| compound | space group | theory | result |
|---|---|---|---|
| Mo2AgAcO8 | P-3m1 | DFT (r2SCAN) | EFG Vzz (Ag) -0.95 ×10²¹ V/m²; quadrupole asymmetry parameter for silver 0.00; EFG Vzz (Ac) -38.1 ×10²¹ V/m²; quadrupole asymmetry parameter for actinium 0.00; EFG Vzz (Mo) 1.34 ×10²¹ V/m²; quadrupole asymmetry parameter for molybdenum 0.00 |
| BaLiBO3 | P21/c | DFT (r2SCAN) | EFG Vzz (Li) -0.077 ×10²¹ V/m²; quadrupole asymmetry parameter for lithium 0.57; magnitude of the Li quadrupole coupling constant 0.075 MHz; frequency of the uppermost Li NQR line 0.039 MHz; EFG Vzz (Ba) 8.97 ×10²¹ V/m²; quadrupole asymmetry parameter for barium 0.47 |
| Pd2Ca3Ge7 | Cmmm | DFT (r2SCAN) | EFG Vzz (Pd) -3.54 ×10²¹ V/m²; quadrupole asymmetry parameter for palladium 0.05; magnitude of the Pd quadrupole coupling constant 56.5 MHz; frequency of the uppermost Pd NQR line 17.0 MHz |
| MoRhCu | Imm2 | DFT (r2SCAN) | EFG Vzz (Mo) 1.50 ×10²¹ V/m²; quadrupole asymmetry parameter for molybdenum 0.73; magnitude of the Mo quadrupole coupling constant 0.798 MHz; frequency of the uppermost Mo NQR line 0.221 MHz; EFG Vzz (Rh) -5.25 ×10²¹ V/m²; quadrupole asymmetry parameter for rhodium 0.12 |
| Mn2BrCl4 | Fdd2 | r2SCAN+U+rVV10 | EFG Vzz (Mn) -2.49 ×10²¹ V/m²; quadrupole asymmetry parameter for manganese 0.48; magnitude of the Mn quadrupole coupling constant 19.8 MHz; frequency of the uppermost Mn NQR line 5.72 MHz; EFG Vzz (Br) -29.5 ×10²¹ V/m²; quadrupole asymmetry parameter for bromine 0.53 |
| VNi2Pt | I4/mmm | DFT (r2SCAN) | EFG Vzz (V) 1.44 ×10²¹ V/m²; quadrupole asymmetry parameter for vanadium 0.03; magnitude of the V quadrupole coupling constant 1.81 MHz; frequency of the uppermost V NQR line 0.389 MHz; EFG Vzz (Ni) -0.06 ×10²¹ V/m² |
| Al4Pd3Ru | P4/mmm | DFT (r2SCAN) | EFG Vzz (Ru) 5.23 ×10²¹ V/m²; quadrupole asymmetry parameter for ruthenium 0.00; magnitude of the Ru quadrupole coupling constant 58.2 MHz; frequency of the uppermost Ru NQR line 17.5 MHz |
| CoCdCl4 | C2/m | r2SCAN+U+rVV10 | EFG Vzz (Cd) 2.96 ×10²¹ V/m²; quadrupole asymmetry parameter for cadmium 0.80; EFG Vzz (Co) 8.69 ×10²¹ V/m²; quadrupole asymmetry parameter for cobalt 0.10; magnitude of the Co quadrupole coupling constant 88.3 MHz; frequency of the uppermost Co NQR line 18.9 MHz |
| BS2F3 | C2/c | r2SCAN+rVV10 | EFG Vzz (B) 2.63 ×10²¹ V/m²; quadrupole asymmetry parameter for boron 0.11; magnitude of the B quadrupole coupling constant 2.58 MHz; frequency of the uppermost B NQR line 1.29 MHz; EFG Vzz (S) -26.6 ×10²¹ V/m²; quadrupole asymmetry parameter for sulfur 0.54 |
| BiAlAu5 | P4/mmm | DFT (r2SCAN) | EFG Vzz (Al) 0.02 ×10²¹ V/m²; EFG Vzz (Bi) 19.7 ×10²¹ V/m²; quadrupole asymmetry parameter for bismuth 0.00; magnitude of the Bi quadrupole coupling constant 201 MHz; frequency of the uppermost Bi NQR line 33.5 MHz |
| CuRb3S2 | R-3c | r2SCAN+rVV10 | EFG Vzz (Rb) -3.40 ×10²¹ V/m²; quadrupole asymmetry parameter for rubidium 0.87; magnitude of the Rb quadrupole coupling constant 11.0 MHz; frequency of the uppermost Rb NQR line 6.15 MHz; EFG Vzz (Cu) -11.2 ×10²¹ V/m²; quadrupole asymmetry parameter for copper 0.00 |
| GdYO2Br2 | P4mm | r2SCAN+rVV10 | EFG Vzz (Gd) 13.6 ×10²¹ V/m²; quadrupole asymmetry parameter for gadolinium 0.00; magnitude of the Gd quadrupole coupling constant 419 MHz; frequency of the uppermost Gd NQR line 209 MHz; EFG Vzz (Y) 8.13 ×10²¹ V/m²; quadrupole asymmetry parameter for yttrium 0.00 |
| Ga3Ni4 | R-3 | DFT (r2SCAN) | EFG Vzz (Ga) -2.12 ×10²¹ V/m²; quadrupole asymmetry parameter for gallium 0.37; magnitude of the Ga quadrupole coupling constant 8.78 MHz; frequency of the uppermost Ga NQR line 4.49 MHz |
| GaPtSc4O | Cmcm | DFT (r2SCAN) | EFG Vzz (Ga) 0.73 ×10²¹ V/m²; quadrupole asymmetry parameter for gallium 0.63; magnitude of the Ga quadrupole coupling constant 3.02 MHz; frequency of the uppermost Ga NQR line 1.61 MHz; EFG Vzz (O) 2.51 ×10²¹ V/m²; quadrupole asymmetry parameter for oxygen 0.07 |
| VPbRbO5 | C2/c | DFT (r2SCAN) | EFG Vzz (V) -2.19 ×10²¹ V/m²; quadrupole asymmetry parameter for vanadium 0.78; magnitude of the V quadrupole coupling constant 2.75 MHz; frequency of the uppermost V NQR line 0.551 MHz |
| Pd5Fe4V | P4/mmm | DFT (r2SCAN) | EFG Vzz (V) 1.86 ×10²¹ V/m²; quadrupole asymmetry parameter for vanadium 0.00; magnitude of the V quadrupole coupling constant 2.34 MHz; frequency of the uppermost V NQR line 0.501 MHz |
| GaScZn3BaO7 | P63mc | DFT (r2SCAN) | EFG Vzz (Ba) -1.70 ×10²¹ V/m²; quadrupole asymmetry parameter for barium 0.00; magnitude of the Ba quadrupole coupling constant 9.70 MHz; frequency of the uppermost Ba NQR line 4.85 MHz; EFG Vzz (Zn) -3.67 ×10²¹ V/m²; quadrupole asymmetry parameter for zinc 0.84 |
| NaLaPd2In4 | Amm2 | DFT (r2SCAN) | EFG Vzz (Na) 0.80 ×10²¹ V/m²; quadrupole asymmetry parameter for sodium 0.87; magnitude of the Na quadrupole coupling constant 2.02 MHz; frequency of the uppermost Na NQR line 1.13 MHz; EFG Vzz (La) 7.47 ×10²¹ V/m²; quadrupole asymmetry parameter for lanthanum 0.38 |
| CuAgAl | P21/m | DFT (r2SCAN) | EFG Vzz (Cu) 1.45 ×10²¹ V/m²; quadrupole asymmetry parameter for copper 0.98; magnitude of the Cu quadrupole coupling constant 7.73 MHz; frequency of the uppermost Cu NQR line 4.44 MHz; EFG Vzz (Ag) -3.29 ×10²¹ V/m²; quadrupole asymmetry parameter for silver 0.07 |
| Bi2NiZr4 | I4/mcm | DFT (r2SCAN) | EFG Vzz (Zr) 5.15 ×10²¹ V/m²; quadrupole asymmetry parameter for zirconium 0.07; magnitude of the Zr quadrupole coupling constant 21.9 MHz; frequency of the uppermost Zr NQR line 6.57 MHz; EFG Vzz (Ni) 4.77 ×10²¹ V/m²; quadrupole asymmetry parameter for nickel 0.00 |
| AlV12As3 | Pmmm | DFT (r2SCAN) | EFG Vzz (Al) 0.23 ×10²¹ V/m²; quadrupole asymmetry parameter for aluminum 0.43; magnitude of the Al quadrupole coupling constant 0.808 MHz; frequency of the uppermost Al NQR line 0.234 MHz |
| Sn2ZnMgBa | I-4m2 | DFT (r2SCAN) | EFG Vzz (Ba) 5.02 ×10²¹ V/m²; quadrupole asymmetry parameter for barium 0.00; magnitude of the Ba quadrupole coupling constant 28.6 MHz; frequency of the uppermost Ba NQR line 14.3 MHz; EFG Vzz (Mg) -0.70 ×10²¹ V/m²; quadrupole asymmetry parameter for magnesium 0.00 |
| W8CuY5O32 | C2 | DFT (r2SCAN) | EFG Vzz (Cu) 2.94 ×10²¹ V/m²; quadrupole asymmetry parameter for copper 0.58; magnitude of the Cu quadrupole coupling constant 15.6 MHz; frequency of the uppermost Cu NQR line 8.24 MHz |
| Pd6Mn2B | Fm-3m | DFT (r2SCAN) | EFG Vzz (Mn) 0.00 ×10²¹ V/m²; EFG Vzz (Pd) -1.74 ×10²¹ V/m²; quadrupole asymmetry parameter for palladium 0.00; magnitude of the Pd quadrupole coupling constant 27.7 MHz; frequency of the uppermost Pd NQR line 8.31 MHz; EFG Vzz (B) 0.00 ×10²¹ V/m² |
| InBiSr2Te5 | Cmc21 | r2SCAN+rVV10 | EFG Vzz (Bi) -11.9 ×10²¹ V/m²; quadrupole asymmetry parameter for bismuth 0.29; magnitude of the Bi quadrupole coupling constant 122 MHz; frequency of the uppermost Bi NQR line 20.1 MHz; EFG Vzz (In) 6.96 ×10²¹ V/m²; quadrupole asymmetry parameter for indium 0.87 |
| Ag2CuCdCl6 | P1 | r2SCAN+U | EFG Vzz (Cu) -13.6 ×10²¹ V/m²; quadrupole asymmetry parameter for copper 0.01; magnitude of the Cu quadrupole coupling constant 72.6 MHz; frequency of the uppermost Cu NQR line 36.3 MHz; EFG Vzz (Cd) -9.82 ×10²¹ V/m²; quadrupole asymmetry parameter for cadmium 0.11 |
| C14H13PS | P21 | r2SCAN+rVV10 | EFG Vzz (P) -1.35 ×10²¹ V/m²; quadrupole asymmetry parameter for phosphorus 0.46; EFG Vzz (S) 19.0 ×10²¹ V/m²; quadrupole asymmetry parameter for sulfur 0.06; magnitude of the S quadrupole coupling constant 31.9 MHz; frequency of the uppermost S NQR line 16.0 MHz |
| NiZrHfAs | P21/m | DFT (r2SCAN) | EFG Vzz (Hf) -8.42 ×10²¹ V/m²; quadrupole asymmetry parameter for hafnium 0.56; magnitude of the Hf quadrupole coupling constant 686 MHz; frequency of the uppermost Hf NQR line 142 MHz; EFG Vzz (Zr) -2.43 ×10²¹ V/m²; quadrupole asymmetry parameter for zirconium 0.25 |
| Pt4Pd3Fe2 | C2/m | DFT (r2SCAN) | EFG Vzz (Fe) -2.33 ×10²¹ V/m²; quadrupole asymmetry parameter for iron 0.09 |
| Al6Sc2Y | P6/mmm | DFT (r2SCAN) | EFG Vzz (Y) -6.25 ×10²¹ V/m²; quadrupole asymmetry parameter for yttrium 0.00; EFG Vzz (Sc) -2.88 ×10²¹ V/m²; quadrupole asymmetry parameter for scandium 0.00; magnitude of the Sc quadrupole coupling constant 15.3 MHz; frequency of the uppermost Sc NQR line 3.28 MHz |
| CoYP | P63/mmc | DFT (r2SCAN) | EFG Vzz (Y) -2.22 ×10²¹ V/m²; quadrupole asymmetry parameter for yttrium 0.00; EFG Vzz (Co) 1.44 ×10²¹ V/m²; quadrupole asymmetry parameter for cobalt 0.00; magnitude of the Co quadrupole coupling constant 14.7 MHz; frequency of the uppermost Co NQR line 3.14 MHz |
| RuCs2O3 | P-62c | r2SCAN+rVV10 | EFG Vzz (Ru) -8.72 ×10²¹ V/m²; quadrupole asymmetry parameter for ruthenium 0.00; magnitude of the Ru quadrupole coupling constant 96.9 MHz; frequency of the uppermost Ru NQR line 29.1 MHz; EFG Vzz (O) 3.79 ×10²¹ V/m²; quadrupole asymmetry parameter for oxygen 0.32 |